Simulation summary

Calculations on Ni3Ti-type Pt3Ti with r²SCAN yield a compression modulus of 259 GPa.

Calculations on ε-VO5P (#9) with r²SCAN yield an electron DOS mass m_de of 2.9 mₑ, a N_C (300 K) of 1.2e+20 cm^-3, an energy distance from the lowest conduction band to the next of 0.08 eV, an effective hole mass of 3.0 mₑ, a m_h* (DOS) of 5.8 mₑ and a valence band effective density of states N_v at 300 K of 3.5e+20 cm^-3.

Calculations on elpasolite BiNaRb2F6 with r²SCAN yield a theoretical bandgap of 5.5 eV.

With r²SCAN, we obtain for CsN2H5 (#62) a vibrational Helmholtz free energy at 50 K of 207 meV per atom, a vibrational Helmholtz free energy at 100 K of 204 meV per atom, a vibrational Helmholtz free energy at 200 K of 193 meV per atom, a vibrational Helmholtz free energy at 298 K of 176 meV per atom, a vibrational Helmholtz free energy at 600 K of 100 meV per atom and a vibrational Helmholtz free energy at 1000 K of -41 meV per atom.